We ran DFT (PBEsol) on tetragonal ZnAg2TiS4 [I-4, no. 82] and found that its volume of the conventional unit cell is 336.4 Å³ and its number of formula units Z is 2.
We ran r²SCAN+U on monoclinic CaFeO2Cl [C2/m, no. 12] and found that its volume of the conventional unit cell is 325.4 Å³ and its number of atoms in the cell is 20.
We ran r²SCAN+U+rVV10 on Cu2CoBr4 [I-42m] and found that its volume of the conventional unit cell is 341.6 Å³ and its number of atoms in the cell is 14.
When tetragonal Ca11Si4O18S [I4/mmm, no. 139] is calculated with r2SCAN meta-GGA, the volume of the conventional unit cell (Z = 2) is 959.5 Å³.
When monoclinic In2Ga2Te3Se3 [Cm, no. 8] is calculated with PBEsol+D3, the volume of the conventional unit cell (20 atoms) is 561.3 Å³.
When Sr3NiZn2Sb4 [P21/m] is calculated with r2SCAN meta-GGA, the volume of the conventional unit cell (20 atoms) is 579.6 Å³.
We ran r2SCAN meta-GGA on tetragonal PtSe [P4_2/mmc, no. 131] and found that its volume of the conventional unit cell (Z = 2) is 86.60 Å³ and its volume per atom is 21.65 Å³.
We ran HSE06 hybrid DFT on cubic Pd6Ag2S [Fm-3m, no. 225] and found that its volume of the conventional unit cell (Z = 4) is 576.7 Å³ and its volume per atom is 16.02 Å³.
When cubic ZnTe [F-43m, no. 216] is calculated with DFT (PBEsol), the volume of the conventional unit cell is 223.2 Å³ and the number of formula units Z is 4.
We ran PET-MAD-S 1.6 (machine-learned potential) on gamma-Ti3O5 and found that its volume of the conventional unit cell is 338.4 Å³ and its number of atoms in the cell is 32.
We ran DFT-LDA on triclinic Au2Cu [P-1, no. 2] and found that its volume of the conventional unit cell is 44.55 Å³, its number of formula units Z is 1 and its volume per atom is 14.85 Å³.
When Cd8Zn4SeS7Te4 [P1] is calculated with PET-MAD-S 1.6 (machine-learned potential), the volume of the conventional unit cell is 636.8 Å³ and the number of atoms in the cell is 24.
When orthorhombic RuNi6Pd2 [Immm, no. 71] is calculated with DFT (PBEsol), the volume of the conventional unit cell is 212.0 Å³ and the number of formula units Z is 2.
When orthorhombic CuTa12Mo11O48 [Cmmm, no. 65] is calculated with r²SCAN+U, the volume of the conventional unit cell (144 atoms) is 1716 Å³.
We ran r2SCAN meta-GGA on rhombohedral CaLa3ZnAl5Th4Si6O10 [R3m, no. 160] and found that its volume of the conventional unit cell (hexagonal axes, Z = 3) is 1625 Å³.
When hexagonal Cs2Pd3S4 [P6_3/mmc, no. 194] is calculated with r²SCAN+rVV10, the volume of the conventional unit cell is 489.6 Å³ and the number of atoms in the cell is 18.